Calculated properties

NaAu2 [Fd-3m, cubic] was studied in r²SCAN, where its high-energy cut-off of the phonon spectrum equals 25 meV.
CaMg2Rh [Pnma] was studied in r²SCAN, where its high-energy cut-off of the phonon spectrum equals 37 meV.
Within PBEsol + SOC, Y2IrAl4Ge2 [I4/mmm, tetragonal] is found to have a high-energy cut-off of the phonon spectrum of 54 meV.
DyOsB2 [Pnma, orthorhombic] was studied in r²SCAN, where its high-energy cut-off of the phonon spectrum equals 94 meV.
LaPdGa [Pnma, orthorhombic] was studied in r²SCAN, where its high-energy cut-off of the phonon spectrum equals 22 meV.
ZrNbC2 [R-3m] was studied in r²SCAN, where its high-energy cut-off of the phonon spectrum equals 84 meV.
Within PBEsol on HSE06 bands, electrons in ScAlN2 [Pmc21] (remark: Along at least one direction, the mobility isn't converged; The power factor isn't converged with the carriers' mesh of wavevectors) is found to have a high-energy cut-off of the phonon spectrum of 107 meV.
CaLaPtZn [Amm2, orthorhombic] was studied in PBEsol + SOC, where its high-energy cut-off of the phonon spectrum equals 24 meV.